Computed values

formula  symmetry  functional  remark  result
potassium tetrafluoroaurate (KAuF$_4$)  P4/mmm, No. 123  r2SCAN meta-GGA  -  volume of the conventional unit cell 114.5 Å³; number of atoms in the cell 6
CuNb$_2$Se$_{12}$Tl$_3$  P2$_1$/c, No. 14  revPBE  it relaxed far from the starting structure  volume of the conventional unit cell 2931 Å³; number of formula units Z 4
GeMgPb$_3$Te$_5$  R3m, No. 160  r2SCAN meta-GGA  -  volume of the conventional unit cell (hexagonal axes) 943.9 Å³; number of atoms in the cell 30; volume per atom 31.46 Å³
zinc-blende AlP  F-43m  r2SCAN+D3(BJ)-ATM  -  volume of the conventional unit cell (Z = 4) 162.8 Å³; volume per atom 20.35 Å³